DFT results

Ga4AlN2As3 (space group R3m), at 10 GPa | MS-B86bl | calculated band gap: 0.00 eV